Q: What does r2SCAN give for Rb2Pb4O7 (P-1)?
A: The mean Bader basin volume (Rb) is 25.3 Å³, the mean Bader basin volume (Pb) is 21.7 Å³ and the mean Bader basin volume (O) is 16.0 Å³.

Task: estimate the r2SCAN result for Cs2S2O3·H2O (C2/m).
Answer: energy above hull 28 meV/atom, cohesive energy 3.82 eV/atom and density 3.57 g/cm³

Q: What does r2SCAN+rVV10 give for Rb2HfSe3 (Cmcm) (remark: has imaginary modes; without LO-TO splitting)?
A: The highest zone-center phonon frequency is 267 cm⁻¹.

Q: What does MS0 give for InBi (P4/nmm) (remark: doubtful)?
A: The density of states within about 0.2 eV of the Fermi level is 0.235 states/eV per atom and the mean Fermi velocity is 6.830 10⁵ m/s.

Task: estimate the r2SCAN result for Ca2IrSi2 (C2/m) (remark: metallic, and in good metals electrons carry most of the heat).
Answer: bulk over shear modulus 1.39, longitudinal sound speed 5.17 km/s, transverse sound speed 3.13 km/s, mean sound speed 3.46 km/s, Debye temperature 377 K and minimum lattice thermal conductivity 0.85 W/(m K)

Task: estimate the r2SCAN and r2SCAN+rVV10 result for AsTeS2 (P1) (remark: signs depend on the cell's orientation).
Answer: electrons' part of the Pockels coefficient (r22) 2.59 pm/V, electrons' part of the Pockels coefficient (r33) 1.70 pm/V, electrons' part of the Pockels coefficient (r62) 0.13 pm/V, electrons' part of the Pockels coefficient (r42) 1.40 pm/V, electrons' part of the Pockels coefficient (r23) 1.06 pm/V and electrons' part of the Pockels coefficient (r12) 0.26 pm/V

Task: estimate the r2SCAN result for Th5Pa3N8 (R-3m).
Answer: calculated band gap 0.00 eV

Task: estimate the r2SCAN+rVV10 result for C13H21Cl2Ir (P-1).
Answer: electron density of states mass 3.3 m_e, effective density of conduction states at 300 K 1.5e+20 per cm³, distance to the next conduction band 0.27 eV, hole mass 31 m_e, hole density of states mass 16 m_e and effective density of valence states at 300 K 1.7e+21 per cm³

Task: estimate the r2SCAN result for Nb2Mn21B6 (Fm-3m).
Answer: magnetisation 0.42 T and spin polarisation at Fermi level 13 %

Q: What does r2SCAN+rVV10 give for SrScInBr6 (P-31c)?
A: The mean Bader basin volume (Sr) is 19.7 Å³, the mean Bader basin volume (Sc) is 10.4 Å³, the mean Bader basin volume (In) is 31.4 Å³ and the mean Bader basin volume (Br) is 41.2 Å³.

Task: estimate the r2SCAN+rVV10 result for Cs2CdZnSb2 (Ibam).
Answer: mean Bader basin volume (Cs) 39.8 Å³, mean Bader basin volume (Cd) 23.2 Å³, mean Bader basin volume (Zn) 18.2 Å³ and mean Bader basin volume (Sb) 41.8 Å³

Q: What does r2SCAN+rVV10 give for Cs2Pb2I5Br (Amm2)?
A: The energy above hull is 32 meV/atom, the cohesive energy is 2.86 eV/atom, the density is 5.04 g/cm³ and the formation energy with spin-orbit coupling is -1.158 eV/atom.

Task: estimate the r2SCAN+rVV10 shifted to the HSE06 gap result for C2H8NO6P (P21/c).
Answer: onset of direct absorption at 1 per μm 7.21 eV, calculated onset above band gap 0.06 eV, onset of direct absorption at 10 per μm 8.33 eV, direct absorption at 589 nm 0.00 per μm and efficiency of an ideal solar cell 0.5 μm thick by direct absorption 0.0 %

Task: estimate the HSE06 result for Mg vacancy in Mg4TeSe3 (R3m) (site 3a at 0 0 0) (remark: further charges may be stable).
Answer: transition level above valence band (-1/-2) 1.56 eV and transition level below conduction band (-1/-2) 0.90 eV

Q: What does r2SCAN+D3(BJ) give for Sr3Bi2Se4Te2 (R-3m)?
A: The formation energy is -1.45 eV per atom.

Q: What does r2SCAN+rVV10 give for Pnma GeSe(001) on Pnma NdGaO3(100)?
A: The work of separation is 0.737 J/m², the shortest distance across is 1.87 Å and the interface dipole is -0.116 eV.